Simulation summary

Ca$_{2}$ScOsO$_{6}$ in P2$_{1}$/c, No. 14, temp. 600 K
functional: r2SCAN meta-GGA
lattice thermal conductivity: 3.4 W/(m K)
isotopically pure lattice thermal conductivity: 3.4 W/(m K)
lattice thermal conductivity in 100 nm grains: 2.8 W/(m K)
lattice thermal diffusivity: 1.1 mm²/s
isochoric heat capacity: 3.24 MJ/(m³ K)
heat capacity weighted anharmonic linewidth percent of frequency: 4.3

ThGeO4 in I41/a, at 300 K
functional: r2SCAN meta-GGA
lattice thermal conductivity (a): 9.2 W/(m K)
lattice thermal conductivity (b): 9.2 W/(m K)
lattice thermal conductivity (c): 7.6 W/(m K)

Sr3WO6 in P21/c, at 300 K
functional: r2SCAN meta-GGA
lattice thermal conductivity (a): 1.6 W/(m K)
lattice thermal conductivity (b): 1.6 W/(m K)
lattice thermal conductivity (c): 1.6 W/(m K)

Y$_{2}$Ti$_{2}$O$_{5}$Se$_{2}$ in I4/mmm, No. 139, temp. 300 K
functional: r2SCAN meta-GGA
lattice thermal conductivity: 5.8 W/(m K)
isotopically pure lattice thermal conductivity: 5.8 W/(m K)
lattice thermal conductivity in 100 nm grains: 4.5 W/(m K)
lattice thermal diffusivity: 2.7 mm²/s
isochoric heat capacity: 2.17 MJ/(m³ K)
heat capacity weighted anharmonic linewidth percent of frequency: 3.2

6H-Ba$_{3}$ZnSb$_{2}$O$_{9}$, temp. 300 K
functional: r2SCAN meta-GGA
lattice thermal conductivity: 1.9 W/(m K)
isotopically pure lattice thermal conductivity: 1.9 W/(m K)
lattice thermal conductivity in 100 nm grains: 1.8 W/(m K)
lattice thermal diffusivity: 0.82 mm²/s
isochoric heat capacity: 2.36 MJ/(m³ K)
heat capacity weighted anharmonic linewidth percent of frequency: 3.3

Mg$_{4}$SnGe in R$\bar{3}$m, No. 166, temp. 300 K
functional: r2SCAN meta-GGA
lattice thermal conductivity: 5.7 W/(m K)
isotopically pure lattice thermal conductivity: 6.0 W/(m K)
lattice thermal conductivity in 100 nm grains: 4.0 W/(m K)
lattice thermal diffusivity: 3.5 mm²/s
isochoric heat capacity: 1.64 MJ/(m³ K)
heat capacity weighted anharmonic linewidth percent of frequency: 1.3

MgScInS$_{4}$ in Imma, No. 74, temp. 600 K
functional: r2SCAN meta-GGA
lattice thermal conductivity: 4.1 W/(m K)
isotopically pure lattice thermal conductivity: 4.1 W/(m K)
lattice thermal conductivity in 100 nm grains: 2.5 W/(m K)
lattice thermal diffusivity: 2.2 mm²/s
isochoric heat capacity: 1.85 MJ/(m³ K)
heat capacity weighted anharmonic linewidth percent of frequency: 3.8

Cu$_{3}$AsSe$_{2}$S$_{2}$ in Fmm2, No. 42, temp. 300 K
functional: r2SCAN meta-GGA
lattice thermal conductivity (a): 4.0 W/(m K)
lattice thermal conductivity (b): 4.2 W/(m K)
lattice thermal conductivity (c): 3.3 W/(m K)

BiSe$_{2}$ in C2/m, No. 12, temp. 600 K
functional: r²SCAN+rVV10
lattice thermal conductivity (a): 0.56 W/(m K)
lattice thermal conductivity (b): 1.1 W/(m K)
lattice thermal conductivity (c): 0.69 W/(m K)

V$_{2}$O$_{2}$(CN$_{2}$) in P$\bar{3}$m1, No. 164, temp. 300 K
functional: r2SCAN meta-GGA
lattice thermal conductivity: 10 W/(m K)
isotopically pure lattice thermal conductivity: 10 W/(m K)
lattice thermal conductivity in 100 nm grains: 8.1 W/(m K)
lattice thermal diffusivity: 3.7 mm²/s
isochoric heat capacity: 2.74 MJ/(m³ K)
heat capacity weighted anharmonic linewidth percent of frequency: 1.4

K$_{4}$Y$_{3}$SbSe$_{8}$ in R$\bar{3}$m, No. 166, temp. 600 K
functional: r²SCAN+rVV10
lattice thermal conductivity (a): 1.6 W/(m K)
lattice thermal conductivity (b): 1.6 W/(m K)
lattice thermal conductivity (c): 1.0 W/(m K)

Cu$_{2}$HgSiSe$_{2}$S$_{2}$ in Fmm2, No. 42, temp. 300 K
functional: r2SCAN meta-GGA
lattice thermal conductivity (a): 1.3 W/(m K)
lattice thermal conductivity (b): 1.4 W/(m K)
lattice thermal conductivity (c): 0.82 W/(m K)

RbBa$_{4}$Sb$_{3}$O in I4/mcm, No. 140, temp. 600 K
functional: r²SCAN+rVV10
lattice thermal conductivity (a): 0.55 W/(m K)
lattice thermal conductivity (b): 0.55 W/(m K)
lattice thermal conductivity (c): 0.67 W/(m K)

AgCrZrS$_{4}$ in P2/m, No. 10, temp. 300 K
functional: r2SCAN meta-GGA
lattice thermal conductivity (a): 1.1 W/(m K)
lattice thermal conductivity (b): 2.3 W/(m K)
lattice thermal conductivity (c): 0.47 W/(m K)

LaZnPO in P4/nmm, No. 129, temp. 300 K
functional: r2SCAN meta-GGA
lattice thermal conductivity (a): 10 W/(m K)
lattice thermal conductivity (b): 10 W/(m K)
lattice thermal conductivity (c): 3.7 W/(m K)

AgMnIn$_{4}$S$_{8}$ in R3m, No. 160, temp. 300 K
functional: r2SCAN meta-GGA
remark: metallic, and in good metals electrons carry most of the heat; the lattice part leaves out scattering by electrons, so may be too high
lattice thermal conductivity (a): 2.3 W/(m K)
lattice thermal conductivity (b): 2.3 W/(m K)
lattice thermal conductivity (c): 2.1 W/(m K)

Al(SO$_{4}$)F in C2/c, No. 15, temp. 300 K
functional: r2SCAN meta-GGA
lattice thermal conductivity: 7.8 W/(m K)
isotopically pure lattice thermal conductivity: 7.8 W/(m K)
lattice thermal conductivity in 100 nm grains: 6.3 W/(m K)
lattice thermal diffusivity: 3.3 mm²/s
isochoric heat capacity: 2.36 MJ/(m³ K)
heat capacity weighted anharmonic linewidth percent of frequency: 1.6

double perovskite Sr$_{2}$DyRuO$_{6}$, temp. 600 K
functional: r2SCAN meta-GGA
lattice thermal conductivity (a): 1.7 W/(m K)
lattice thermal conductivity (b): 1.7 W/(m K)
lattice thermal conductivity (c): 1.8 W/(m K)

SrRuO3 in P21/m, at 300 K
functional: r2SCAN meta-GGA
lattice thermal conductivity: 8.7 W/(m K)
isotopically pure lattice thermal conductivity: 8.8 W/(m K)
lattice thermal conductivity in 100 nm grains: 5.9 W/(m K)
lattice thermal diffusivity: 3.5 mm²/s
isochoric heat capacity: 2.50 MJ/(m³ K)
heat capacity weighted anharmonic linewidth percent of frequency: 1.3
observed: SrRuO3 (perovskite, Pnma): thermal conductivity = 5.97 W/(m K)

inverse Heusler Fe$_{2}$CoGe, temp. 600 K
functional: r2SCAN meta-GGA
remark: metallic, and in good metals electrons carry most of the heat; by PBEsol, their part is 56 W/(m K) at 300 K; the lattice part leaves out scattering by electrons, so may be too high
lattice thermal conductivity: 7.9 W/(m K)
isotopically pure lattice thermal conductivity: 8.0 W/(m K)
lattice thermal conductivity in 100 nm grains: 7.1 W/(m K)
lattice thermal diffusivity: 2.3 mm²/s
isochoric heat capacity: 3.51 MJ/(m³ K)
heat capacity weighted anharmonic linewidth percent of frequency: 1.9

Zn$_{2}$FeAl$_{3}$O$_{8}$ in R$\bar{3}$m, No. 166, temp. 600 K
functional: r²SCAN+U
lattice thermal conductivity (a): 11 W/(m K)
lattice thermal conductivity (b): 11 W/(m K)
lattice thermal conductivity (c): 12 W/(m K)

spiroffite-type Co$_{2}$Te$_{3}$O$_{8}$, temp. 300 K
functional: r²SCAN+U
lattice thermal conductivity (a): 2.7 W/(m K)
lattice thermal conductivity (b): 2.4 W/(m K)
lattice thermal conductivity (c): 2.8 W/(m K)

Mg$_{6}$Ge$_{2}$Si in Immm, No. 71, temp. 300 K
functional: r2SCAN meta-GGA
lattice thermal conductivity (a): 7.1 W/(m K)
lattice thermal conductivity (b): 6.8 W/(m K)
lattice thermal conductivity (c): 6.0 W/(m K)

BaFe(SeO$_{4}$)$_{2}$ in P$\bar{1}$, No. 2, temp. 600 K
functional: r²SCAN+U
lattice thermal conductivity: 1.2 W/(m K)
isotopically pure lattice thermal conductivity: 1.2 W/(m K)
lattice thermal conductivity in 100 nm grains: 1.1 W/(m K)
lattice thermal diffusivity: 0.45 mm²/s
isochoric heat capacity: 2.70 MJ/(m³ K)
heat capacity weighted anharmonic linewidth percent of frequency: 7.2

LiMn$_{3}$(HSeO$_{3}$)$_{6}$(SeO$_{3}$)$_{2}$ in R$\bar{3}$, No. 148, temp. 300 K
functional: r²SCAN+U
lattice thermal conductivity (a): 1.4 W/(m K)
lattice thermal conductivity (b): 1.4 W/(m K)

Na$_{2}$Ge$_{3}$P$_{3}$ in C2/m, No. 12, temp. 300 K
functional: r2SCAN meta-GGA
lattice thermal conductivity (a): 0.70 W/(m K)
lattice thermal conductivity (b): 3.4 W/(m K)
lattice thermal conductivity (c): 0.72 W/(m K)

Y2Be2FeSi2O10 in P21/c, at 600 K
functional: r²SCAN+U
lattice thermal conductivity: 3.5 W/(m K)
isotopically pure lattice thermal conductivity: 3.5 W/(m K)
lattice thermal conductivity in 100 nm grains: 3.0 W/(m K)
lattice thermal diffusivity: 1.0 mm²/s
isochoric heat capacity: 3.48 MJ/(m³ K)
heat capacity weighted anharmonic linewidth percent of frequency: 3.2

LiMoRuGa in F$\bar{4}$3m, No. 216, temp. 600 K
functional: r2SCAN meta-GGA
remark: metallic, and in good metals electrons carry most of the heat; the lattice part leaves out scattering by electrons, so may be too high
lattice thermal conductivity: 11 W/(m K)
isotopically pure lattice thermal conductivity: 12 W/(m K)
lattice thermal conductivity in 100 nm grains: 8.6 W/(m K)
lattice thermal diffusivity: 3.8 mm²/s
isochoric heat capacity: 2.95 MJ/(m³ K)
heat capacity weighted anharmonic linewidth percent of frequency: 1.5

Ca$_{3}$MnO$_{4}$ in C2/m, No. 12, temp. 300 K
functional: r²SCAN+U
lattice thermal conductivity: 5.4 W/(m K)
isotopically pure lattice thermal conductivity: 5.4 W/(m K)
lattice thermal conductivity in 100 nm grains: 4.1 W/(m K)
lattice thermal diffusivity: 2.0 mm²/s
isochoric heat capacity: 2.68 MJ/(m³ K)
heat capacity weighted anharmonic linewidth percent of frequency: 4.3

InAlSb$_{2}$ in R3m, No. 160, temp. 600 K
functional: r²SCAN+rVV10
lattice thermal conductivity: 6.9 W/(m K)
isotopically pure lattice thermal conductivity: 6.9 W/(m K)
lattice thermal conductivity in 100 nm grains: 3.9 W/(m K)
lattice thermal diffusivity: 5.4 mm²/s
isochoric heat capacity: 1.28 MJ/(m³ K)
heat capacity weighted anharmonic linewidth percent of frequency: 1.3

monoclinic BiScO$_{3}$, temp. 300 K
functional: r2SCAN meta-GGA
lattice thermal conductivity (a): 2.7 W/(m K)
lattice thermal conductivity (b): 2.2 W/(m K)
lattice thermal conductivity (c): 2.3 W/(m K)

CaY$_{2}$O$_{4}$ in Cmcm, No. 63, temp. 600 K
functional: r2SCAN meta-GGA
lattice thermal conductivity: 2.7 W/(m K)
isotopically pure lattice thermal conductivity: 2.7 W/(m K)
lattice thermal conductivity in 100 nm grains: 2.4 W/(m K)
lattice thermal diffusivity: 0.98 mm²/s
isochoric heat capacity: 2.79 MJ/(m³ K)
heat capacity weighted anharmonic linewidth percent of frequency: 6.9